Computed values

Compound & Space group & Method & Result \\
\hline
orthorhombic ZnCdS$_2$ & Pmn2$_1$, #31 & GGA-PBE & volume of the conventional unit cell 184.1 Å³; number of formula units Z 2 \\
monoclinic Zr$_4$As$_2$O$_{13}$ & C2, #5 & r²SCAN & volume of the conventional unit cell 586.7 Å³; number of formula units Z 2 \\
CdLu$_2$S$_4$ thiospinel & - & GGA-PBEsol & volume of the conventional unit cell (56 atoms) 1314 Å³; volume per atom 23.47 Å³ \\
BaSr2W2O9 & R3m & LDA & volume of the conventional unit cell (hexagonal axes, 42 atoms) 536.4 Å³ \\
InAuPdSn & P3m1 & SevenNet-0 (machine-learned potential) & volume of the conventional unit cell (Z = 1) 87.92 Å³ \\
trigonal MoNbSnSe$_6$ & P3m1, #156 & rev-vdW-DF2 & volume of the conventional unit cell 203.5 Å³; number of atoms in the cell 9 \\
tetragonal RhMo & P4/mmm, #123 & PET-OMAD-S (machine-learned potential) & volume of the conventional unit cell 28.47 Å³; number of atoms in the cell 2 \\
orthorhombic Ti$_3$GeO$_8$ & C222, #21 & r²SCAN & volume of the conventional unit cell (24 atoms) 268.3 Å³ \\
rhombohedral AlGaCu$_4$Mn$_2$ & R$\bar{3}$m, #166 & r²SCAN & volume of the conventional unit cell (hexagonal axes) 310.3 Å³; number of formula units Z 3 \\
orthorhombic InCuPI & I2$_1$2$_1$2$_1$, #24 & MACE-MPA-0 (machine-learned potential) & volume of the conventional unit cell 446.4 Å³; number of formula units Z 4 \\
triclinic TmO$_3$H$_3$ & P1, #1 & optB86b-vdW & volume of the conventional unit cell (14 atoms) 130.1 Å³ \\
triclinic NiGe$_2$O$_5$ & P$\bar{1}$, #2 & r²SCAN+U & volume of the conventional unit cell 161.0 Å³; number of atoms in the cell 16 \\
Ti2Nb3Cu2 & C2/m & r²SCAN & volume of the conventional unit cell (Z = 2) 223.2 Å³ \\
orthorhombic Al$_2$In$_2$N$_3$As & Pmm2, #25 & PET-OMat-S (machine-learned potential) & volume of the conventional unit cell (Z = 1) 125.7 Å³ \\
tetragonal K$_2$O & P4$_2$/mnm, #136 & HSE & volume of the conventional unit cell 155.7 Å³; number of atoms in the cell 6 \\
orthorhombic Zn$_2$MgCl$_6$ & I2$_1$2$_1$2$_1$, #24 & r²SCAN+rVV10 & volume of the conventional unit cell 895.3 Å³; number of formula units Z 4 \\
hexagonal Ti$_4$KAs$_5$ & P$\bar{6}$m2, #187 & r²SCAN & volume of the conventional unit cell (Z = 1) 197.5 Å³ \\
BiMn2O5 & Pbam & revPBE & volume of the conventional unit cell (32 atoms) 387.2 Å³ \\
CsCl-type CdSc & - & LDA & volume of the conventional unit cell (2 atoms) 40.49 Å³ \\
orthorhombic Ti$_2$HfN$_3$Br$_3$ & Pmmn, #59 & GGA-PBE & volume of the conventional unit cell (18 atoms) 398.7 Å³ \\
rock-salt MgS & Fm-3m & HSE06+D3 & volume of the conventional unit cell 133.8 Å³; number of formula units Z 4 \\
cubic TiO$_2$ & Fd$\bar{3}$m, #227 & PET-MAD-S 1.6 (machine-learned potential) & volume of the conventional unit cell 579.7 Å³; number of formula units Z 8 \\
cubic Be$_4$B$_6$O$_{13}$ & I$\bar{4}$3m, #217 & r²SCANh & volume of the conventional unit cell 336.7 Å³; number of atoms in the cell 46; volume per atom 7.320 Å³ \\
monoclinic AlY$_3$O$_6$ & Cm, #8 & MACE-MPA-0+D3(BJ) (machine-learned potential) & volume of the conventional unit cell 285.1 Å³; number of formula units Z 2 \\